Calculated properties

Formula	Symmetry	Functional	Lattice thermal conductivity in r2SCAN with dispersion forces at 300 K in the best direction [W/(m K)]
GeSeS	P2₁/c	r²SCAN+D4	3.2